| Crystal | Space group | Functional | Lowest optical phonon frequency at Γ (imaginary shown as negative) [cm-1] |
|---|---|---|---|
| Mg3La3Ir2Au | P-62m | PET-OMAD-S (machine-learned potential) | 63.19 |